With MACE-MPA-0 (machine-learned potential), we obtain for Fe6W2SiGe3 in No. 107 a unit-cell volume (24 atoms) of 283.1 Å³ and a volume per atom of 11.80 Å³.
With DFT (r2SCAN), we obtain for LaRu2As2 in I4/mmm a unit-cell volume of 190.9 Å³, a number of formula units Z of 2 and a volume per atom of 19.09 Å³.
With r2SCAN+rVV10, we obtain for NaTcCl6 in R-3 a unit-cell volume (hexagonal axes) of 567.1 Å³ and a number of atoms in the cell of 24.
Calculations on Rb2AgIrCl6 in P-3m1 with hybrid DFT (HSE06) yield a unit-cell volume (10 atoms) of 300.2 Å³ and a volume per atom of 30.02 Å³.
With DFT (r2SCAN), we obtain for Rh3ErSi2 in No. 12 a unit-cell volume of 563.4 Å³ and a number of formula units Z of 6.
With TM, we obtain for RhCe2 in No. 166 a unit-cell volume (hexagonal axes) of 207.0 Å³ and a number of formula units Z of 3.
Calculations on GePb9 in R3m with DFT (LDA) yield a unit-cell volume (hexagonal axes) of 1139 Å³, a number of formula units Z of 3 and a volume per atom of 37.95 Å³.
With DFT (PBEsol), we obtain for Nb5TaC6 in No. 174 a unit-cell volume of 143.1 Å³ and a number of atoms in the cell of 12.
With r2SCAN0, we obtain for CsPO2F2 in No. 62 a unit-cell volume of 455.5 Å³ and a number of formula units Z of 4.
With r2SCAN+rVV10, we obtain for SbSiTe3 in R-3 a unit-cell volume (hexagonal axes) of 972.9 Å³ and a number of atoms in the cell of 30.
Calculations on cubic SnSrO3 with DFT (PBE) yield a unit-cell volume of 68.98 Å³ and a number of atoms in the cell of 5.
With SCC-DFTB (tight binding), we obtain for bcc Si a unit-cell volume (2 atoms) of 33.30 Å³.
Calculations on Ca3SeSi3 in Cmmm with SevenNet-l3i5 (machine-learned potential) yield a unit-cell volume (Z = 2) of 433.8 Å³.
With PET-MAD-S 1.6 (machine-learned potential), we obtain for Nb2WHfN4 in No. 187 a unit-cell volume (8 atoms) of 85.73 Å³ and a volume per atom of 10.72 Å³.
Calculations on 4H hexagonal Ag with PBE+rVV10L yield a unit-cell volume (4 atoms) of 69.74 Å³.
Calculations on Li2CO3 in No. 5 with DFT (r2SCAN) yield a unit-cell volume of 120.1 Å³, a number of atoms in the cell of 12 and a volume per atom of 10.01 Å³.